Simulation summary

- tetragonal TaTi₂O₆ (tantalum titanium oxide) (P4₂/mnm): DFT-r2SCAN unit cell volume 197.5 Å³, number of atoms in the cell 18
- CdHgSTe (Pmm2): DFT-r2SCAN volume of the unit cell 121.2 Å³, number of atoms in the cell 4
- monoclinic MnFeO₃ (manganese iron oxide) (Cc): DFT-r2SCAN cell volume V 200.0 Å³, number of atoms in the cell 20, volume per atom 10.00 Å³
- tetragonal Li₂HgSiTe₄ (I-42m): DFT-PBEsol conventional cell volume 474.2 Å³, number of atoms in the cell 16
- tetragonal BaRhBi₃ intermetallic (I4mm): r2SCAN+rVV10 unit cell volume (Z = 2) 296.3 Å³
- tetragonal Pd₉AuAl₂ intermetallic (P4/mmm): DFT-r2SCAN conventional cell volume 178.2 Å³, number of atoms in the cell 12, volume per atom 14.85 Å³
- hexagonal LiReN₂ (lithium rhenium nitride) (P6₃/mmc): DFT-r2SCAN volume of the unit cell 73.20 Å³, number of formula units Z 2, volume per atom 9.150 Å³
- monoclinic yttrium pyrogermanate (C2/m): DFT-r2SCAN unit-cell volume 310.1 Å³, number of formula units Z 2
- rhombohedral Zr₃In₂ intermetallic (R-3m): DFT-PBEsol unit cell volume (hexagonal axes) 326.7 Å³, number of formula units Z 3
- Sc2BiSe (Pmmn): PET-MAD-S 1.6 (machine-learned potential) unit-cell volume (Z = 2) 188.8 Å³
- rhombohedral AgHfS₂ (silver hafnium sulfide) (R3m): DFT-PBE unit cell volume (hexagonal axes, Z = 3) 233.3 Å³
- A-type yttrium(III) oxide (P-3m1): MACE-MPA-0 (machine-learned potential) unit cell volume (5 atoms) 69.31 Å³